According to PBEsol+DMFT at 600 K with a fixed double counting, Mn3FeSi6 [Pcc2] (double counting: fixed, bands: pbesol, kelvin: 600) has a relative DMFT spectral weight of the magnetic ions at the poorer gap edge (taken as 0 for no gap or a gap set by a wide band) of 0.00 %.
At the r2SCAN+DMFT at 600 K with a fixed double counting level, CaNi2SiAs [I4mm, tetragonal] shows a relative DMFT spectral weight of the magnetic ions at the poorer gap edge (taken as 0 for no gap or a gap set by a wide band) of 0.00 %.
At the PBEsol+DMFT at 600 K with a fixed double counting level, TaMoCo4Zn2 [P4/mmm] (double counting: fixed, bands: pbesol, kelvin: 600) shows a relative DMFT spectral weight of the magnetic ions at the poorer gap edge (taken as 0 for no gap or a gap set by a wide band) of 0.00 %.
According to PBEsol+DMFT at 600 K with a fixed double counting, NbFeB [P-62m, hexagonal] has a relative DMFT spectral weight of the magnetic ions at the poorer gap edge (taken as 0 for no gap or a gap set by a wide band) of 0.00 %.
At the r2SCAN+DMFT at 300 K with a fixed double counting level, NdCo9Ga4 [I4/mcm, tetragonal] (double counting: fixed, bands: r2scan, kelvin: 300) (remark: 4f levels left out) shows a relative DMFT spectral weight of the magnetic ions at the poorer gap edge (taken as 0 for no gap or a gap set by a wide band) of 0.00 %.
At the PBEsol+DMFT at 600 K with a fixed double counting level, Sc4FeAl3 [P4/mmm] shows a relative DMFT spectral weight of the magnetic ions at the poorer gap edge (taken as 0 for no gap or a gap set by a wide band) of 0.00 % and a site-averaged persistent magnetic moment μ_Fe in DMFT of 0.28 Bohr magnetons.
At the r2SCAN+DMFT at 600 K with a fixed double counting level, TiMnH [P4/mmm, tetragonal] (double counting: fixed, bands: r2scan, kelvin: 600) shows a relative DMFT spectral weight of the magnetic ions at the poorer gap edge (taken as 0 for no gap or a gap set by a wide band) of 0.00 %.
At the r2SCAN+DMFT at 600 K with a fixed double counting level, ZrNbFe2Ru2Sn2 [P-4m2] (double counting: fixed, bands: r2scan, kelvin: 600) shows a relative DMFT spectral weight of the magnetic ions at the poorer gap edge (taken as 0 for no gap or a gap set by a wide band) of 0.00 %.
According to PBEsol+DMFT at 600 K with a fixed double counting, Fe7Co2 [P-3m1] has a relative DMFT spectral weight of the magnetic ions at the poorer gap edge (taken as 0 for no gap or a gap set by a wide band) of 0.00 %.
According to PBEsol+DMFT at 600 K with a fixed double counting, Co2FeSe3 [P21/m, monoclinic] (double counting: fixed, kelvin: 600) has a relative DMFT spectral weight of the magnetic ions at the poorer gap edge (taken as 0 for no gap or a gap set by a wide band) of 0.00 %.
At the PBEsol+DMFT at 600 K with a fixed double counting level, Hf2Rh [Fd-3m, cubic] shows a relative DMFT spectral weight of the magnetic ions at the poorer gap edge (taken as 0 for no gap or a gap set by a wide band) of 0.00 %.
At the PBEsol+DMFT at 600 K level, Rh2RuO6 [P42/mnm, tetragonal] (double counting: following, bands: pbesol, kelvin: 600) shows a relative DMFT spectral weight of the magnetic ions at the poorer gap edge (taken as 0 for no gap or a gap set by a wide band) of 0.00 % and a DMFT quasiparticle weight Z of 0.00.
According to PBEsol+DMFT at 600 K, AlVO(BO3) [Pnma, orthorhombic] has a relative DMFT spectral weight of the magnetic ions at the poorer gap edge (taken as 0 for no gap or a gap set by a wide band) of 2 %.
According to r2SCAN+DMFT at 600 K with a fixed double counting, Fe3Al8 [C2/c, monoclinic] has a relative DMFT spectral weight of the magnetic ions at the poorer gap edge (taken as 0 for no gap or a gap set by a wide band) of 0.00 % and a site-averaged persistent magnetic moment μ_Fe in DMFT of 0.14 Bohr magnetons.
According to PBEsol+DMFT at 600 K with no U on the anions, wurtzite cobalt monoxide (double counting: following, bands: pbesol, kelvin: 600) has a relative DMFT spectral weight of the magnetic ions at the poorer gap edge (taken as 0 for no gap or a gap set by a wide band) of 0.00 %.
At the PBEsol+DMFT at 600 K with a fixed double counting level, LaCoNiIr3 [P-6m2, hexagonal] (double counting: fixed, bands: pbesol, kelvin: 600) shows a relative DMFT spectral weight of the magnetic ions at the poorer gap edge (taken as 0 for no gap or a gap set by a wide band) of 0.00 %.